formula  space group  case  theory  work function [eV]
YZrSb(110) surface  I4/mmm  terminated by Zr over YSb  r²SCAN+rVV10  3.45
Ho4NiGa12(110) surface  Im-3m  terminated by 2 Ga over Ho2NiGa2  r2SCAN meta-GGA  4.38
ScZr2Ni4Si4  Immm  (121) surface, ending in Ni over Si  r2SCAN meta-GGA  4.29
TaPd3(10-10) surface  P63/mmc  -  DFT-LDA  5.12
MgAgBi  -  (110) thin film, thickness ~12 Å, Hg replacing the outermost Ag atoms  DFT (PBEsol)  4.23
SmAu2Al2(112) surface  P4/nmm  terminated by AuAl over Sm2Au2Al2  r2SCAN meta-GGA  4.07
α-Ta5Si3(001) surface  -  terminated by 2 Ta over TaSi2  r2SCAN meta-GGA  4.24
Nb4SiC3  P63/mmc  (10-10) surface  r2SCAN meta-GGA  3.79
Ti6ZnBi(100) surface  Pm-3  terminated by Ti over Ti2Zn  r2SCAN meta-GGA  3.47
BaPdAs  P-6m2  (10-10) surface, ending in Pd over As  r²SCAN+rVV10  4.67
Nb5MoSn2  P-4m2  (100) surface, ending in half a plane of Nb over NbMoSn  r2SCAN meta-GGA  3.93
Sc2ZrN3(131) surface  C2/m  -  r2SCAN meta-GGA  2.09